Ag6MgMo10O33 [P1] / r²SCAN+U / total spin moment 0.00 μB per formula unit
ThOTe [P4/nmm] / r²SCAN+rVV10 / M_tot 0.00 μB per formula unit
K2CuFeH6 [P4/mmm] / r2SCAN meta-GGA (remark: another spin order may be lower) / net magnetic moment 2.47 μB/formula unit
CdSnP2Se6 [P21] / r2SCAN meta-GGA / magnetic moment 0.00 μB per formula unit
CrV4O5 [C2/m] / r²SCAN+U / magnetic moment 0.00 μB per formula unit
CaPtSi3 [I4mm] / r2SCAN meta-GGA / magnetic moment 0.00 μB per formula unit
Fe2CoSn [F-43m] / MS1 / total magnetic moment 5.32 μB/formula unit
RbLuMg3Se5 [R3m] / r²SCAN+rVV10 / magnetic moment 0.00 μB per formula unit